r2SCAN run on YZrBi (I4/mmm) finished: unit-cell volume (Z = 4) = 318.8 Å³, volume per atom = 26.56 Å³
r2SCAN run on TaOsNa2O6 (C2/m, monoclinic) finished: cell volume V = 229.2 Å³, number of formula units Z = 2
r2SCAN run on Sc2YAs3 (P4/mmm, tetragonal) finished: volume of the conventional unit cell (12 atoms) = 264.9 Å³
PET-MAD-S 1.6 (machine-learned potential) run on AgScCa2Te4 (P2/m, monoclinic) finished: cell volume V = 235.4 Å³, number of atoms in the cell = 8, volume per atom = 29.43 Å³
r2SCAN+rVV10 run on HgRb2O (Cm, monoclinic) finished: volume of the unit cell = 250.4 Å³, number of atoms in the cell = 8
vdW-DF3-opt2 run on Ta2NbTe6 (P-31m) finished: conventional cell volume (9 atoms) = 238.7 Å³, volume per atom = 26.52 Å³
PBEsol run on Pd2YLa (P4/mmm, tetragonal) finished: unit-cell volume = 88.75 Å³, number of atoms in the cell = 4
PET-MAD-S 1.6 (machine-learned potential) run on wurtzite gallium nitride finished: unit cell volume = 45.48 Å³, number of formula units Z = 2